Compound, Space group, Case, Theory, net magnetization [μB/atom]
PbGeO4, No. 60, -, r2SCAN, 0.00
Al2RuO5, C2/c, -, r2SCAN+U, 0.00
MgRhOsO6, P42nm, -, r2SCAN, 0.00
Sr8ZnSn2, No. 12, -, r2SCAN, 0.17
Ba2CoN2, No. 12, "(010) face, 5.6-Å-thick slab", PBEsol, 0.31
MgZn2Te3, No. 9, -, HSE06, 0.00
CrO, P42/mmc, -0.8% biaxial strain in the (001) plane, HSE06, 0.00
Nb, -, -, PBE+D3, 0.00
CuAu-ordered CuInS2, P-4m2, -, HSE06, 0.00
Ca3PI3, I4132, -, r2SCAN, 0.00
UIrGa5, No. 123, -, r2SCAN, 0.00
Ag3AuSe2, No. 214, -, HSE06, 0.00
Hf3Ti2Rh3, No. 193, -, r2SCAN, 0.00
ScZrMn4, No. 216, -, HSE06, 2.18
LiBiPd2O4, No. 129, -, HSE06, 0.00
pyrite-type MnS2, -, -, r2SCAN, 0.00